Crystal  Symmetry  Functional  Result
monoclinic La6AsP5  C2/m  r²SCAN+rVV10  band centre from the Fermi level (filled shells, As 4p) -1.45 eV; electrons per atom (filled shells, P 3p) 4.0; band centre from the Fermi level (filled shells, P 3p) -1.53 eV
tetragonal ScTaNi4Al2  P4/mmm  r2SCAN meta-GGA  volume 13.4 Å³/atom